Calculated properties

According to PBEsol, KCuS (Cmcm) has a unit cell volume of 252.3 Å³ and a number of atoms in the cell of 12.
At the r2SCAN level, triclinic Pb3TeSeBr2 (P-1, #2) shows a unit cell volume of 513.1 Å³ and a number of atoms in the cell of 14.
According to PBEsol, L12 MnNi3 (Pm-3m) has a unit cell volume (Z = 1) of 43.05 Å³ and a volume per atom of 10.76 Å³.
According to r²SCAN+rVV10, cubic Hf2CaBaO6 (Fm-3m, #225) has a unit cell volume of 559.9 Å³ and a number of formula units Z of 4.
According to PBEsol, tetragonal SnMnTl2Te4 (I-42m, #121) (remark: not the ground state) has a unit cell volume (16 atoms) of 487.9 Å³ and a volume per atom of 30.49 Å³.
At the PBE level, tetragonal CuPbTe2 (P4/mmm, #123) shows a unit cell volume (Z = 1) of 114.8 Å³.
According to rigid-ion Morse (force field), trigonal ZnMg5O6 (P31m, #157) has a unit cell volume (12 atoms) of 143.9 Å³.
At the r²SCAN+D3(BJ) level, cinnabar-type mercury(II) selenide (P3221, #154) shows a unit cell volume (Z = 3) of 158.3 Å³ and a volume per atom of 26.38 Å³.
According to PBEsol, triclinic Sr8Si3GeO16 (P1, #1) has a unit cell volume of 391.4 Å³ and a number of formula units Z of 1.
At the r2SCAN level, tetragonal KO3 (potassium ozonide) (I4/mcm, #140) shows a unit cell volume (Z = 8) of 524.5 Å³.
At the r2SCAN level, rhombohedral PuK6O6 (R-3, #148) shows a unit cell volume (hexagonal axes, 39 atoms) of 729.7 Å³.
At the r²SCAN+rVV10 level, rhombohedral Cr2Al5TlO12 (R-3, #148) shows a unit cell volume (hexagonal axes) of 1237 Å³, a number of formula units Z of 6 and a volume per atom of 10.31 Å³.